{"formula": "RbMgBO3", "sg": "P213", "xc": "hybrid DFT (HSE06)", "computed energy gap [eV]": 6.1}
{"formula": "CsCd4As3", "sg": "P4/mmm", "xc": "DFT (r2SCAN)", "computed energy gap [eV]": 0.6}
{"formula": "KAgO", "sg": "I4/mmm", "xc": "r²SCAN+rVV10", "computed energy gap [eV]": 1.9}
{"formula": "Sr2PI", "sg": "R-3m", "xc": "HSE06 with spin-orbit coupling", "computed energy gap [eV]": 2.2}
{"formula": "Cd4HgZnS6", "sg": "Cm", "case": "at 3 GPa", "xc": "HSE06@PBE", "computed energy gap [eV]": 1.8}
{"formula": "GaGeTe", "sg": "R-3m", "xc": "hybrid DFT (HSE06)", "computed energy gap [eV]": 0.9}
{"formula": "lithium hexafluorophosphate", "sg": "R-3", "xc": "HSE06@PBE", "computed energy gap [eV]": 10.4}
{"formula": "alpha-antimony telluride", "xc": "hybrid DFT (HSE06)", "computed energy gap [eV]": 0.6, "measured": "band gap = 0.3 eV (rhombohedral)"}